DFT results

Q: What does r2SCAN meta-GGA give for Ba2ZnMoN4 (No. 59)?
A: The Frohlich constant for electrons is 1.78, the binding energy of the electron polaron is 88 meV, the polaronic electron mass is 1.3 m₀, the hole Fröhlich parameter α_h is 3.10, the binding energy E_pol of a hole polaron is 157 meV and the hole-polaron mass m_pol is 5.4 m₀.

Task: estimate the r2SCAN meta-GGA result for magnesium tungsten oxide (No. 60).
Answer: Frohlich constant for electrons 4.58, binding energy of the electron polaron 374 meV, hole Fröhlich parameter α_h 4.04, binding energy E_pol of a hole polaron 327 meV and hole-polaron mass m_pol 8.1 m₀

Q: What does r2SCAN meta-GGA give for CaBi4O9 (No. 13)?
A: The Frohlich constant for electrons is 2.65, the binding energy of the electron polaron is 129 meV, the polaronic electron mass is 2.3 m₀, the hole Fröhlich parameter α_h is 3.55, the binding energy E_pol of a hole polaron is 175 meV and the hole-polaron mass m_pol is 5.3 m₀.

Task: estimate the r2SCAN meta-GGA result for Th2N2S (No. 164).
Answer: Frohlich constant for electrons 1.23, binding energy of the electron polaron 75 meV, polaronic electron mass 0.88 m₀, hole Fröhlich parameter α_h 1.59, binding energy E_pol of a hole polaron 97 meV and average energy of the polar longitudinal-optic modes 61 meV

Task: estimate the r2SCAN meta-GGA result for Ba3(PSe4)(PO4) (No. 2).
Answer: Frohlich constant for electrons 3.50, binding energy of the electron polaron 79 meV, polaronic electron mass 1.7 m₀, hole Fröhlich parameter α_h 4.47, binding energy E_pol of a hole polaron 102 meV and average energy of the polar longitudinal-optic modes 21 meV

Q: What does r2SCAN meta-GGA give for Ca(N3)2 (Fddd)?
A: The Frohlich constant for electrons is 3.42, the binding energy of the electron polaron is 160 meV, the polaronic electron mass is 1.9 m₀ and the average energy of the polar longitudinal-optic modes is 45 meV.

Q: What does r2SCAN meta-GGA give for CaBiGaB2O7 (No. 35)?
A: The Frohlich constant for electrons is 3.24, the binding energy of the electron polaron is 192 meV, the polaronic electron mass is 1.8 m₀, the hole Fröhlich parameter α_h is 6.28 and the average energy of the polar longitudinal-optic modes is 57 meV.

Task: estimate the r2SCAN meta-GGA result for SrMg2WN4 (No. 31).
Answer: Frohlich constant for electrons 1.66, binding energy of the electron polaron 111 meV, polaronic electron mass 1.3 m₀, hole Fröhlich parameter α_h 2.34, binding energy E_pol of a hole polaron 156 meV and average energy of the polar longitudinal-optic modes 65 meV